Computed values

Ba4Ru3O10 in Cmce was studied in r2SCAN+rVV10, where its cell volume equals 990.8 Å³, its number of formula units Z equals 4 and its volume per atom equals 14.57 Å³.

Within r2SCAN+U+rVV10, monoclinic Li$_3$Mo$_4$O$_{11}$V$_2$ in C2/m is found to have a cell volume of 429.6 Å³ and a number of atoms in the cell of 40.

Ca4GeS5 in Imm2 was studied in HSE06, where its cell volume (20 atoms) equals 455.0 Å³.

Within r2SCAN+U, tetragonal CrO$_6$Si$_2$ in P4$_2$/mnm is found to have a cell volume of 149.9 Å³ and a number of atoms in the cell of 18.